Simulation summary

[r²SCAN+rVV10] BaGdCuTe3 (Cmcm): unit cell volume = 748.8 Å³, number of formula units Z = 4
[r²SCAN+rVV10] intermetallic Ta₂Cr (I4/mmm, tetragonal): unit cell volume = 94.08 Å³, number of formula units Z = 2